Q: What does PET-OMat-S (machine-learned potential) give for SnHg5Se5Te [P3m1]?
A: The wavenumber of the lowest-lying optical phonon at the Brillouin zone centre (negative if imaginary) is -68.08 cm-1.

Task: estimate the r²SCAN result for CoGeTa [Pnma].
Answer: N_5d(E<sub>F</sub>) of Ta in states/(eV·Ta atom) 0.22, N_3d(E<sub>F</sub>) of Co in states/(eV·Co atom) 0.40, N_4s(E<sub>F</sub>) of Ge in states/(eV·Ge atom) 0.001 and N_4p(E<sub>F</sub>) of Ge in states/(eV·Ge atom) 0.030

Task: estimate the revPBE result for B20 AlPt.
Answer: E<sub>f</sub> -1.03 eV atom⁻¹
In experiments on it, the formation enthalpy is -47.95 kcal/mol, or -1.04 eV/atom (298 K).

Task: estimate the r2SCAN+U result for CaNiF5 [P21/c].
Answer: volume 13.3 Å^3/atom

Task: estimate the r2SCAN+rVV10 result for the (001) face of BiSbSe<sub>3</sub> [P2<sub>1</sub>/m].
Answer: surface ionization potential 5.98 eV

Q: What does r²SCAN give for B<sub>2</sub>CaS<sub>4</sub> [R-3]?
A: The DOS effective mass m<sub>d</sub>* of the conduction band is 4.0 m₀, the effective density of states for electrons at T = 300 K is 2e+20 cm^-3, the energy separation to the next conduction band is 0.00 eV, the hole eff. mass is 2.9 m₀, the m<sub>dh</sub>* is 6.8 m₀ and the 300 K effective density of valence-band states N<sub>V</sub> is 4.4e+20 cm^-3.

Q: What does vdW-DF-cx+U give for AgBiCd [P6<sub>3</sub>mc] (fixed SrAgBi cell)?
A: The density of states within about 0.2 eV of the Fermi energy is 0.329 states/eV per atom.

Q: What does r2SCAN+U give for Bi2NiO6 [Pnnm]?
A: The compression modulus is 107 GPa.

Q: What does r²SCAN give for the (110) face of Bi<sub>2</sub>O<sub>5</sub>Te [Cm]?
A: The surface energy per unit area is 0.28 J m-2.

Q: What does r2SCAN+U give for 6H-BaCrO<sub>3</sub> [P6<sub>3</sub>/mmc]?
A: The magnetization M is 0.00 μB per atom.

Task: estimate the r2SCAN+rVV10 with HSE06 band edges result for a film of monoclinic AlGa<sub>3</sub>N<sub>4</sub>(010) [wurtzite (11-20)] on orthorhombic RbO(011).
Answer: E<sub>v</sub>(AlGa<sub>3</sub>N<sub>4</sub>) - E<sub>v</sub>(RbO) -1.60 eV and E<sub>c</sub>(AlGa<sub>3</sub>N<sub>4</sub>) - E<sub>c</sub>(RbO) -1.36 eV

Task: estimate the EAM (force field) result for AgMo<sub>3</sub> [Pm-3n].
Answer: wavenumber of the lowest-lying optical phonon at the Brillouin zone centre (negative if imaginary) 128.0 cm-1

Q: What does r²SCAN give for SrBi(BO3)2 [C2/c]?
A: The single-crystal elastic constant C11 is 141 GPa, the single-crystal elastic constant C12 is 101 GPa, the single-crystal elastic constant C13 is 72.5 GPa, the single-crystal elastic constant C22 is 172 GPa, the single-crystal elastic constant C23 is 36.0 GPa and the single-crystal elastic constant C33 is 129 GPa.

Q: What does r²SCAN give for Al<sub>3</sub>Ge<sub>2</sub>O<sub>14</sub>SbSr<sub>3</sub> [P321]?
A: The root-mean-square displacement of Sr along one axis at 298 K is 0.084 Å, the root-mean-square displacement of Al along one axis at 298 K is 0.072 Å, the root-mean-square displacement of Ge along one axis at 298 K is 0.071 Å, the root-mean-square displacement of Sb along one axis at 298 K is 0.063 Å and the root-mean-square displacement of O along one axis at 298 K is 0.093 Å.

Q: What does r2SCAN+rVV10 give for amorphous Si73Al15Sr12 oxide (remark: a learned potential made the glass; this method failed its lab check; its conductivities tend to be low)?
A: The k<sub>AF</sub> (T = 600 K) is 1.07 W/(m K).

Task: estimate the r2SCAN+U result for BiMn<sub>2</sub>O<sub>6</sub> [P-31m].
Answer: avg. Bader charge (Bi) 2.39 e, avg. Bader charge (Mn) 2.02 e and avg. Bader charge (O) -1.07 e